When FeAu2InO6 (C2/c) is calculated with r²SCAN + SOC, the magnetic anisotropy constant is 0.26 MJ/m³ and the magnetic anisotropy energy is 0.20 meV per magnetic atom.
We ran r²SCAN + SOC on Y5FeAg2 (Pbam) and found that its magnetic anisotropy constant is 0.053 MJ/m³ and its magnetic anisotropy energy is 0.068 meV per magnetic atom.